DFT results

* Al1 Mo2 (Fm-3m): LDA volume of the conventional unit cell 202.3 Å³, number of atoms in the cell 12
* Al1 S1 (Fmm2): HSE06+D3 volume of the conventional unit cell (Z = 8) 355.9 Å³